Computed values

orthorhombic Ba2Y2O5 [Pbam] | r2SCAN | splitting between the lowest and next conduction bands at the conduction band minimum: 0.56 eV | minimum splitting between the top two valence bands near the VBM: 0.00 eV | mh* along the lightest direction: 4.13 m₀ | depth of the highest opposite-spin valence state below the valence band maximum: 0.00 eV | energy separation to the next band at the valence band maximum: 0.00 eV